{"formula": "AlBaLi₄", "sg": "Cmcm", "xc": "DFT-r2SCAN", "total magnetic moment [μB per formula unit]": 0.00}
{"formula": "ClF₂Gd", "sg": "Cmcm", "xc": "DFT-r2SCAN", "remark": "the magnetic order is undecided", "total spin moment per formula unit [μB]": 7.0}
{"formula": "Ca₃Fe₂O₁₂Te₂", "sg": "I4₁/acd", "xc": "DFT-r2SCAN", "total spin moment [μB per formula unit]": 0.00}
{"formula": "CoMn₂O₄S₂", "sg": "Cm", "xc": "DFT-HSE06", "remark": "another spin order may be lower", "net moment [μB/formula unit]": 5.20}
{"formula": "Se₄Te₂V₃", "sg": "P6̄m2", "xc": "r2SCAN+D3(BJ)", "remark": "another spin order may be lower", "magnetic moment [μB per formula unit]": 3.12}
{"formula": "Mo₂Se₅Sn", "sg": "P1", "xc": "r2SCAN+rVV10", "magnetic moment per formula unit [μB]": 0.00}
{"formula": "AsInO₃", "sg": "R3m", "xc": "DFT-r2SCAN", "net moment [μB/formula unit]": 0.00}
{"formula": "Ag₂CsI₃", "sg": "P4̄m2", "xc": "r2SCAN+rVV10", "magnetic moment per formula unit [μB]": 0.00}